First-principles data

Formula & Space group & Method & Remark & Result \\
\hline
FeNiO2 & #227 & MACE-MPA-0 (machine-learned potential) & not the ground state & cell volume V (64 atoms) 653.4 Å³; volume per atom 10.21 Å³ \\
C14H18Br2At2N2 & #2 & hybrid DFT (HSE06) & - & cell volume V (Z = 1) 580.4 Å³ \\
Nb3Si & Pm-3m & DFT (r2SCAN) & - & cell volume V 66.75 Å³; number of formula units Z 1 \\
Pd7Ag & #225 & EAM (force field) & - & cell volume V 478.0 Å³; number of atoms in the cell 32; volume per atom 14.94 Å³ \\
TlAlPAs & #160 & MACE-MPA-0+D3(BJ) (machine-learned potential) & - & cell volume V (hexagonal axes, Z = 6) 591.6 Å³ \\
Cs2TlYI6 & #225 & DFT (r2SCAN) & - & cell volume V 2059 Å³; number of formula units Z 4 \\
Ga2AlPAs2 & #156 & DFT (PBEsol) & - & cell volume V 131.4 Å³; number of atoms in the cell 6; volume per atom 21.89 Å³ \\
Sr2PtSe & Fm-3m & r2SCAN+rVV10 & - & cell volume V 409.9 Å³; number of atoms in the cell 16 \\